Calculated properties

Ga2BiAsO8 (Cmmm); PBEsol+D3(BJ) (remark: doubtful: it includes the strain energy of another functional's geometry); formation energy: -1.4 eV/atom
Tl2PdSe2(110) slab (Pbam), outermost layer Tl, subsurface Se; r²SCAN+rVV10; tensile surface stress averaged over directions: 0.6 N/m